Hf3VN4 (space group Pm-3m) was studied in HSE06 (remark: not the ground state), where its total magnetic moment per formula unit equals 2.74 μB.
BaAgSeF (space group #129) was studied in HSE06, where its magnetic moment per formula unit equals 0.00 μB.
Within PBE, B2 CuBe is found to have a net magnetic moment of 0.00 μB per formula unit.
Cu$_5$Au$_3$Te (space group #63) was studied in r2SCAN, where its magnetic moment per formula unit equals 0.00 μB.
ZrCo$_4$Sn (space group #216) was studied in LDA, where its magnetic moment equals 3.80 μB per formula unit.
Li$_2$Nb$_3$Tc$_3$Te$_6$ (space group #174) was studied in r2SCAN+rVV10, where its magnetic moment equals 0.00 μB per formula unit.
Within r2SCAN, CuTaS$_2$ (space group #160) is found to have a net magnetic moment of 0.00 μB per formula unit.
Zr$_2$Ni$_3$Si$_4$ (space group #64) was studied in PBEsol, where its net magnetic moment per formula unit equals 0.00 μB.